amorphous Ga57In43 oxide by r2SCAN+rVV10 (remark: a learned potential made the glass) -> electronic dielectric constant 4.01, zero-frequency dielectric constant 15.0
AgCrVO$_{4}$ [P$\bar{1}$, no. 2] by r2SCAN+U -> cell volume per atom 13.7 A^3/atom